Calculated properties

- trigonal FeCo3Al2 [P-3m1, #164], double counting: fixed, bands: pbesol, kelvin: 600: PBEsol+DMFT at 600 K with a fixed double counting magnetic-ion contribution to the states at the poorer edge of the DMFT gap (0 if there is no gap or a wide band sets it) 0.00 %, average long-lived magnetic moment of the Fe atoms from DMFT 2.53 Bohr magnetons
- FeGaSn [Fddd], u: 6.6, j: 0.4, double counting: fixed, bands: r2scan, kelvin: 600: r²SCAN+DMFT at 600 K with U = 6.6 eV, J = 0.4 eV and a fixed double counting magnetic-ion contribution to the states at the poorer edge of the DMFT gap (0 if there is no gap or a wide band sets it) 0.00 %
- cubic perovskite CaNbO3, u: 3.5, double counting: following, bands: pbesol, kelvin: 600: PBEsol+DMFT at 600 K with U = 3.5 eV magnetic-ion contribution to the states at the poorer edge of the DMFT gap (0 if there is no gap or a wide band sets it) 0.00 %
- hexagonal NiPdSi [P-62m, #189]: r²SCAN+DMFT at 600 K with a fixed double counting magnetic-ion contribution to the states at the poorer edge of the DMFT gap (0 if there is no gap or a wide band sets it) 0.00 %
- tetragonal Ba3FeSbO7 [I4mm, #107]: PBEsol+DMFT at 600 K magnetic-ion contribution to the states at the poorer edge of the DMFT gap (0 if there is no gap or a wide band sets it) 0.00 %
- tetragonal Sc2MoMn6 [I4_1/amd, #141], double counting: fixed, bands: r2scan, kelvin: 600: r²SCAN+DMFT at 600 K with a fixed double counting magnetic-ion contribution to the states at the poorer edge of the DMFT gap (0 if there is no gap or a wide band sets it) 0.00 %
- monoclinic V4Mn2C5 [C2/m, #12], double counting: fixed, bands: pbesol, kelvin: 600: PBEsol+DMFT at 600 K with a fixed double counting magnetic-ion contribution to the states at the poorer edge of the DMFT gap (0 if there is no gap or a wide band sets it) 0.00 %
- hexagonal HfMnGe [P-62m, #189]: r²SCAN+DMFT at 600 K with a fixed double counting magnetic-ion contribution to the states at the poorer edge of the DMFT gap (0 if there is no gap or a wide band sets it) 0.00 %
- cubic Mn2NbSi [Fm-3m, #225], double counting: fixed, bands: pbesol, kelvin: 600: PBEsol+DMFT at 600 K with a fixed double counting magnetic-ion contribution to the states at the poorer edge of the DMFT gap (0 if there is no gap or a wide band sets it) 0.00 %
- tetragonal Fe2RuGe7 [I4/mmm, #139], double counting: fixed, bands: r2scan, kelvin: 600: r²SCAN+DMFT at 600 K with a fixed double counting magnetic-ion contribution to the states at the poorer edge of the DMFT gap (0 if there is no gap or a wide band sets it) 0.00 %
- trigonal MgNb3Mn3Be5 [P3m1, #156], double counting: fixed, bands: r2scan, kelvin: 600: r²SCAN+DMFT at 600 K with a fixed double counting magnetic-ion contribution to the states at the poorer edge of the DMFT gap (0 if there is no gap or a wide band sets it) 0.00 %
- tetragonal FeCoIr2 [P4mm, #99], double counting: fixed, kelvin: 600: r²SCAN+DMFT at 600 K with a fixed double counting magnetic-ion contribution to the states at the poorer edge of the DMFT gap (0 if there is no gap or a wide band sets it) 0.00 %
- orthorhombic Y3CoAl3 [Cmcm, #63], double counting: fixed, bands: pbesol, kelvin: 600: PBEsol+DMFT at 600 K with a fixed double counting magnetic-ion contribution to the states at the poorer edge of the DMFT gap (0 if there is no gap or a wide band sets it) 0.00 %
- FePd2Au [I4/mmm]: r²SCAN+DMFT at 600 K with a fixed double counting magnetic-ion contribution to the states at the poorer edge of the DMFT gap (0 if there is no gap or a wide band sets it) 0.00 %, average long-lived magnetic moment of the Fe atoms from DMFT 2.93 Bohr magnetons
- hexagonal MnCuGa [P6_3/mmc, #194]: PBEsol+DMFT at 600 K with a fixed double counting magnetic-ion contribution to the states at the poorer edge of the DMFT gap (0 if there is no gap or a wide band sets it) 0.00 %, average long-lived magnetic moment of the Mn atoms from DMFT 3.34 Bohr magnetons
- tetragonal Sr4Mo3O10 [I4/mmm, #139]: r²SCAN+DMFT at 600 K magnetic-ion contribution to the states at the poorer edge of the DMFT gap (0 if there is no gap or a wide band sets it) 0.00 %